{"formula": "L12 Pt3Cr", "case": "single aluminum impurity atom", "xc": "r²SCAN", "remark": "it replaces Cr; with a chemical potential of -1.19 eV for the replaced atom", "solution enthalpy referenced to the pure solute element [eV]": -2.66}
{"formula": "Mg3YPd4", "sg": "P4/mmm", "case": "Lu substituting for Y, 1 in 4", "xc": "MS-B86bl", "remark": "doubtful: it includes the strain energy of another functional's geometry", "substitution energy E_sub [eV]": -0.19}
{"formula": "Al3RhY2", "sg": "R-3m", "xc": "r²SCAN", "ρλ product along the least favorable axis [×10⁻¹⁶ Ω m²]": 17.2}
{"formula": "pyrochlore-type lanthanum zirconate", "case": "point defect H_i, optimal growth conditions for forming the defect", "xc": "r2SCAN with HSE06 band edges", "remark": "further charges may be stable", "formation energy ΔE_f with the Fermi level at the center of the bandgap [eV]": 0.84}
{"formula": "GaBaF5", "sg": "P212121", "case": "point defect H_i, optimal growth conditions for forming the defect", "xc": "r2SCAN with HSE06 band edges", "formation energy ΔE_f with the Fermi level at the center of the bandgap [eV]": 0.57}
{"formula": "Ca2SrF6", "sg": "I4/mmm", "case": "300 K", "xc": "r²SCAN", "cubic force at classical thermal amplitudes (% of harmonic)": 19, "four-phonon share of heat-carrying phonon scattering in per cent": 10, "coherence contribution to lattice thermal conductivity in percent": 9}
{"formula": "In5Au4Sr", "sg": "C2/m", "xc": "r²SCAN", "optical reflectivity R at 450 nm [%]": 64, "optical reflectivity R at 550 nm [%]": 69, "optical reflectivity R at 633 nm [%]": 67, "optical reflectivity R at 650 nm [%]": 67}
{"formula": "Pd2LaGeSi", "sg": "I4mm", "xc": "r²SCAN", "G [GPa]": 51.2, "E [GPa]": 135, "negative ratio of transverse to axial strain": 0.31, "volumetric mass density [g/cc]": 7.97, "bulk modulus [GPa]": 120, "universal anisotropy": 0.25}
{"formula": "Cs2GeCl6 (cesium hexachlorogermanate)", "sg": "Fm-3m", "case": "point defect Cs_i, optimal growth conditions for forming the defect", "xc": "r2SCAN+rVV10 with HSE06 band edges", "remark": "further charges may be stable", "formation energy at the VBM for charge state +1 [eV]": -0.75}
{"formula": "BaIn2Te2Se2", "sg": "Cccm", "xc": "r2SCAN+rVV10", "energy above hull (E_hull) [meV atom⁻¹]": 17, "energy of cohesion [eV atom⁻¹]": 3.65, "volumetric mass density [g/cc]": 5.33, "spin-orbit-corrected formation energy per atom [eV atom⁻¹]": -1.086}
{"formula": "CoMnGe", "sg": "Pnma", "xc": "r²SCAN", "vibrational free energy at 50 K [meV atom⁻¹]": 37, "vibrational free energy at 100 K [meV atom⁻¹]": 34, "vibrational free energy at 200 K [meV atom⁻¹]": 19, "vibrational free energy at 298 K [meV atom⁻¹]": -6, "vibrational free energy at 600 K [meV atom⁻¹]": -126, "vibrational free energy at 1000 K [meV atom⁻¹]": -344}
{"formula": "TaV2TiC4", "sg": "Pmm2", "xc": "r²SCAN", "volume per atom [Å³ per atom]": 9.8}